Formula & Space group & Method & Remark & Result \\
\hline
GaPSe2S2 & P1 & r2SCAN+rVV10 and r2SCAN & signs depend on the cell's orientation & piezoelectric strain coefficient (d21) 1.6 pC/N; piezoelectric strain coefficient (d22) 1.1 pC/N; piezoelectric strain coefficient (d23) -1.0 pC/N; piezoelectric strain coefficient (d24) -0.3 pC/N; piezoelectric strain coefficient (d25) -1.3 pC/N; piezoelectric strain coefficient (d26) -1.4 pC/N \\
SrCaZnSbAs & Cmc21 & r2SCAN+rVV10 and r2SCAN & signs depend on the cell's orientation & piezoelectric strain coefficient (d15) 1.6 pC/N; piezoelectric strain coefficient (d24) 23.0 pC/N; piezoelectric strain coefficient (d31) 0.8 pC/N; piezoelectric strain coefficient (d32) 16.9 pC/N; piezoelectric strain coefficient (d33) -18.3 pC/N \\
β-gallium oxide hydroxide & Pmn21 & DFT (r2SCAN) & signs depend on the cell's orientation & piezoelectric strain coefficient (d15) -4.8 pC/N; piezoelectric strain coefficient (d24) 8.5 pC/N; piezoelectric strain coefficient (d31) -3.6 pC/N; piezoelectric strain coefficient (d32) 4.4 pC/N; piezoelectric strain coefficient (d33) 7.8 pC/N \\
AgMg2InSe4 & Cm & r2SCAN+rVV10 and r2SCAN & signs depend on the cell's orientation & piezoelectric strain coefficient (d31) 8.7 pC/N; piezoelectric strain coefficient (d32) -1.7 pC/N; piezoelectric strain coefficient (d33) -4.0 pC/N; piezoelectric strain coefficient (d35) 1.3 pC/N \\
Mg3Cr2O8 & C2221 & r2SCAN+U and HSE06 & signs depend on the cell's orientation & piezoelectric strain coefficient (d14) 6.5 pC/N; piezoelectric strain coefficient (d25) -4.8 pC/N; piezoelectric strain coefficient (d36) -5.5 pC/N \\
GaMoO4 & I41md & r2SCAN+U and HSE06 & signs depend on the cell's orientation & piezoelectric strain coefficient (d15) 0.6 pC/N; piezoelectric strain coefficient (d31) 1.3 pC/N; piezoelectric strain coefficient (d33) -7.4 pC/N \\
SrLaVO4 & I4mm & r2SCAN+U and HSE06 & signs depend on the cell's orientation & piezoelectric strain coefficient (d15) 7.4 pC/N; piezoelectric strain coefficient (d31) 0.8 pC/N; piezoelectric strain coefficient (d33) -1.0 pC/N \\
half-Heusler TaFeSb & - & DFT (r2SCAN) & signs depend on the cell's orientation & piezoelectric strain coefficient (d14) -18.9 pC/N \\
Mg2SiO4 (dimagnesium silicate) & I-42d & DFT (r2SCAN) & signs depend on the cell's orientation & piezoelectric strain coefficient (d14) 10.2 pC/N; piezoelectric strain coefficient (d36) 29.4 pC/N \\
Sr3P4 & Fdd2 & r2SCAN+rVV10 and r2SCAN & signs depend on the cell's orientation & piezoelectric strain coefficient (d15) 1.4 pC/N; piezoelectric strain coefficient (d24) -1.8 pC/N; piezoelectric strain coefficient (d31) 0.4 pC/N; piezoelectric strain coefficient (d32) -0.2 pC/N; piezoelectric strain coefficient (d33) 2.2 pC/N \\
Ni2VO3(PO4) & Cm & r2SCAN+U and HSE06 & signs depend on the cell's orientation & piezoelectric strain coefficient (d11) 7.7 pC/N; piezoelectric strain coefficient (d12) -1.6 pC/N; piezoelectric strain coefficient (d13) -2.9 pC/N; piezoelectric strain coefficient (d15) -6.2 pC/N; piezoelectric strain coefficient (d24) -2.2 pC/N; piezoelectric strain coefficient (d26) -0.9 pC/N \\
CrTaNbO6 & P42nm & PBEsol+U & signs depend on the cell's orientation & piezoelectric strain coefficient (d15) -0.2 pC/N; piezoelectric strain coefficient (d31) 0.8 pC/N; piezoelectric strain coefficient (d33) -1.8 pC/N \\